{"compound": "Gd5CuBi3", "space_group": "P6_3/mcm", "method": "r²SCAN+rVV10", "magnetic moment per formula unit [μB]": 39.80}
{"compound": "BaRh2Ge4S6", "space_group": "Pbca", "method": "HSEsol", "magnetic moment per formula unit [μB]": 0.00}
{"compound": "Lu3SeSF5", "space_group": "R3m", "method": "r2SCAN meta-GGA", "magnetic moment per formula unit [μB]": 0.00}
{"compound": "BaMg2BiSb", "space_group": "P2/m", "method": "r2SCAN meta-GGA", "magnetic moment per formula unit [μB]": 0.00}
{"compound": "famatinite-type InGa3N4", "method": "HSE06 hybrid DFT", "magnetic moment per formula unit [μB]": 0.00}
{"compound": "Y2TiSiO7", "space_group": "Cm", "method": "PBE0", "magnetic moment per formula unit [μB]": 0.00}
{"compound": "Hf3GaB3Bi2", "space_group": "P321", "method": "GGA-PBEsol", "magnetic moment per formula unit [μB]": 0.00}
{"compound": "RhVS3", "space_group": "P3m1", "method": "r²SCAN+rVV10", "magnetic moment per formula unit [μB]": 0.00}